First-principles data

hybrid DFT (HSE06) run on cesium cadmium iridium chloride (CsCdIrCl6) [#149], constrained to the CsMgIrCl6 lattice finished: calculated direct band gap = 4.007 eV
DD-PBE0 run on geikielite (magnesium titanate) [#148], -3.6% [1-100] uniaxial strain finished: calculated direct band gap = 5.811 eV [measured: unstrained MgTiO3 (geikielite, R-3): band gap 3.7 eV]